First-principles data

film of Pt3Y on alumina by DFT-r2SCAN (remark: a learned potential made the glass) => metal work function after separation from the dielectric 3.56 eV, work of adhesion Wad for rigid separation 1.85 J m⁻²